Calculated properties

Compound & Method & Remark & n-SBH [eV] & p-SBH [eV] & expt. \\
\hline
CaO (100) contacted by Sr (10-11) & r2SCAN+rVV10 with HSE06 band edges & this method failed a lab check: a barrier's change between two metals on one substrate & 0.905 & 4.41 & - \\
Dy on AlAs(001) & r2SCAN with HSE06 band edges & this method failed a lab check: a barrier's change between two contacts on one III–V crystal; this method failed a lab check: a barrier's change between two nitrides or other such compounds on Si or Ge; 4f levels left out & 0.34 & 1.65 & - \\
P-6m2 WN(10-10) on F-43m SiC(110) & r2SCAN+rVV10 with HSE06 band edges & this method failed a lab check: a barrier's change between two metals on one substrate & 0.52 & 1.70 & WN on SiC (4H): Schottky barrier for electrons 0.91 eV (n-type, before anneal) \\
Tb/Cd2SeTe (001) stack & r2SCAN with HSE06 band edges & this method failed a lab check: a barrier's change between two contacts on one III–V crystal; this method failed a lab check: a barrier's change between two nitrides or other such compounds on Si or Ge; 4f levels left out & -0.15 & 1.25 & - \\
Pm-3m SrHg(110) on I4/mmm Ba2ZnN2(001) & r2SCAN+rVV10 with HSE06 band edges & this method failed a lab check: a barrier's change between two metals on one substrate & 0.121 & 1.06 & - \\
1L-GeS on a CuZn (110) electrode & r2SCAN+rVV10 with HSE06 band edges & this method failed a lab check: a barrier's change between two contacts, against spectra & 1.05 & 1.35 & - \\
Zr2Rh on SiGe(001) & r2SCAN with HSE06 band edges & this method failed its lab check & 0.53 & 0.50 & - \\
Be5Au/H-terminated diamond (110) stack & r2SCAN with HSE06 band edges & this method failed its lab check & 4.98 & 0.32 & - \\
rhombohedral Al2O3 (0001) contacted by Y2C (0001) & r2SCAN+rVV10 with HSE06 band edges & this method failed a lab check: a barrier's change between two metals on one substrate & 2.68 & 5.51 & - \\
Ir/AlAs (110) stack & r2SCAN with HSE06 band edges & this method failed a lab check: a barrier's change between two contacts on one III–V crystal; this method failed a lab check: a barrier's change between two nitrides or other such compounds on Si or Ge & 1.00 & 0.991 & - \\
CdZnTe2 (001) [zincblende (100)] contacted by WSi2 (001) & r2SCAN+rVV10 with HSE06 band edges & this method failed a lab check: a barrier's change between two metals on one substrate & 0.69 & 0.84 & - \\
1L-α-In2Se3 (tetrahedral In down) on an Y (0001) electrode & r2SCAN+rVV10 with HSE06 band edges & the sheet didn't stay whole; this method failed a lab check: a barrier's change between two contacts, against spectra & 0.334 & 1.20 & - \\